According to r2SCAN meta-GGA, ScBiSe (space group #129) has a cell volume V (Z = 2) of 154.2 Å³ and a volume per atom of 25.70 Å³.

According to DFT (PBEsol), Sr2NF (space group Fd-3m) has a volume of the unit cell of 1185 Å³, a number of atoms in the cell of 64 and a volume per atom of 18.52 Å³.

At the DFT (PBE) level, Sn₄Ge₃C₃ (space group #44) shows a cell volume V of 418.3 Å³, a number of atoms in the cell of 20 and a volume per atom of 20.92 Å³.

According to DFT (PBEsol), Ag2In2TeSe3 (space group C2) has a cell volume of 458.1 Å³, a number of atoms in the cell of 16 and a volume per atom of 28.63 Å³.

According to HSE06 hybrid DFT, NbTaCo₃Ag (space group #160) has a unit cell volume (hexagonal axes) of 247.4 Å³, a number of formula units Z of 3 and a volume per atom of 13.75 Å³.

According to r²SCAN+D3(BJ), AsH (space group #40) has a unit cell volume of 133.7 Å³ and a number of atoms in the cell of 8.

At the r2SCAN meta-GGA level, rock-salt scandium nitride (space group #225) shows a cell volume (Z = 4) of 91.00 Å³.

According to DFT (PBEsol), rubidium azide (space group #166) has a volume of the unit cell (hexagonal axes) of 277.0 Å³, a number of atoms in the cell of 12 and a volume per atom of 23.08 Å³.

At the r2SCAN meta-GGA level, AgHg₂InSe₂S₂ (space group #1) shows a unit cell volume of 432.3 Å³ and a number of atoms in the cell of 16.

According to r²SCANh, lithium zinc phosphide (space group #216) has a unit cell volume of 185.8 Å³ and a number of atoms in the cell of 12.

According to DFT (PBEsol), Pb₃HgSSe₃ (space group #8) has a volume of the conventional unit cell (16 atoms) of 443.8 Å³.

According to r2SCAN meta-GGA, defect chalcopyrite zinc aluminum telluride has a unit cell volume (14 atoms) of 434.8 Å³ and a volume per atom of 31.06 Å³.

According to r2SCAN meta-GGA, NiCu (space group #187) has a unit cell volume (2 atoms) of 21.80 Å³ and a volume per atom of 10.90 Å³.

At the DFT (PBEsol) level, Rb₂K₂Mg₄Bi₃Sb (space group #107) shows a unit cell volume (24 atoms) of 808.6 Å³.

According to r2SCAN meta-GGA, Cs₂TlTaSe₄ (space group #121) has a unit-cell volume (Z = 2) of 604.9 Å³.

According to SCAN+rVV10, Be₂SiGeP₃Sb (space group #1) has a cell volume V of 148.7 Å³ and a number of atoms in the cell of 8.

At the EAM (force field) level, Al₂Cu (space group #71) shows a cell volume V (6 atoms) of 91.52 Å³.

At the r2SCAN meta-GGA level, CaNi₄Sn₂ (space group #140) shows a volume of the conventional unit cell (Z = 4) of 455.3 Å³ and a volume per atom of 16.26 Å³.

According to PBE+rVV10L, MnNi₂Zn (space group #47) has a unit cell volume of 48.04 Å³ and a number of atoms in the cell of 4.

At the AM05 level, HfTiNb₂C₂N₂ (space group #156) shows a unit cell volume of 85.97 Å³ and a number of formula units Z of 1.

According to DFT (PBEsol), W₂RuPt (space group #123) has a unit cell volume (4 atoms) of 59.05 Å³.

At the r2SCAN meta-GGA level, Rh₂Ge₃ (space group #12) shows a unit cell volume of 323.6 Å³, a number of formula units Z of 4 and a volume per atom of 16.18 Å³.

At the r²SCANh level, Bi₂₃GaGe₂O₄₀ (space group #1) shows a cell volume V of 1057 Å³, a number of atoms in the cell of 66 and a volume per atom of 16.01 Å³.

At the r²SCAN+U level, Cs₃KW₂O₈ (space group #164) shows a conventional cell volume of 308.4 Å³ and a number of formula units Z of 1.

According to DFT (PBEsol), Cu3Au-type PdCu₃ has a unit-cell volume (4 atoms) of 48.90 Å³.

According to r²SCAN+rVV10, CaY₂S₄ (space group #119) has a unit cell volume (14 atoms) of 336.7 Å³.

At the r2SCAN meta-GGA level, ZrTiAuIn (space group #99) shows a unit cell volume of 77.48 Å³ and a number of formula units Z of 1.

At the r²SCAN+SOC level, IrSnSe (space group P21/c) shows a unit cell volume of 244.7 Å³ and a number of atoms in the cell of 12.

According to BLYP, PdFe (space group #187) has a cell volume of 29.40 Å³ and a number of formula units Z of 1.

At the DFT (PBEsol) level, Co5GaC2 (space group Immm) (remark: not the ground state) shows a conventional cell volume (16 atoms) of 149.3 Å³.

According to PET-OMat-S (machine-learned potential), ZrTi₇Si₈ (space group #38) has a unit-cell volume (32 atoms) of 490.4 Å³.

According to GAM, Sr₃Zn₂P₄ (space group #12) has a unit-cell volume of 422.1 Å³ and a number of atoms in the cell of 18.